[r²SCAN] Sr₂Ni₂In [C2/c]: Sr 4d PDOS at EF (states/eV/Sr atom) = 0.31, Ni 3d PDOS at EF (states/eV/Ni atom) = 0.51, In 5s PDOS at EF (states/eV/In atom) = 0.032, In 5p PDOS at EF (states/eV/In atom) = 0.66
[r2SCAN+rVV10 with HSE06 band edges] BaAgAs [P63/mmc], Sr on Ag's site, in the growth that favours it most: formation energy for EF in the middle of the band gap = 1.54 eV
[r²SCAN] Y₃Cu₄Al₂ [C2/m]: heat of formation = -0.4 eV atom⁻¹
[HSE06 with spin–orbit coupling] Sr₂ZnSbP [P2₁/m]: S_undoped(600 K) with DOS scattering = 787 μV K⁻¹, S_undoped(900 K) with DOS scattering = 529 μV K⁻¹
[r2SCAN with spin–orbit coupling] Sr₂InSbTe₅ [Cmc2₁]: spin splitting ΔEVB = 67 meV, conduction-band spin splitting = 14 meV, CB spin-splitting coefficient α = 0.70 eV Å
[r2SCAN+rVV10] CsNb6I11 [P6322]: heat of formation = -0.7 eV atom⁻¹
[r2SCAN+rVV10] tetragonal NaMgAs(001)/chalcopyrite MgGeAs₂(001) stack: work of separation per unit area = 0.652 J/m^2, closest atomic contact across the interface = 2.44 angstrom, interfacial dipole = -2.97 eV
[r²SCAN] Ca2TeO5 [C2/c], at 600 K: Λ_median of heat-carrying phonons = 10 nm, median speed of heat-carrying phonons = 3.3 km/s, median τph (heat carriers) = 2.4 ps
[r²SCAN] Hf3ZrSe6Te2 [P2/m] (remark: doubtful: it includes the strain energy of another functional's geometry): heat of formation = -1.4 eV atom⁻¹
[PBEsol with spin–orbit coupling] omega-Hf: phonon energy at which the cumulative resistivity at 77 K reaches 50% of its total = 10 meV
[GGA-PBEsol] Rb₃TeF [Pm3̄m]: lowest q = 0 optical phonon frequency ν_opt (minus sign if imaginary) = 47.83 cm^-1
[HSE] tantalum-oxygen glass (28.6 at.% Ta and 71.4 at.% O), F at the O position (F_O), mean of the individual site values (remark: this method missed its lab check; a learned potential made the glass): E_vert(0→+1) referenced to the valence band maximum = 3.78 eV, vertical charge transition level below the CBM, charge 0 to +1 = 1.11 eV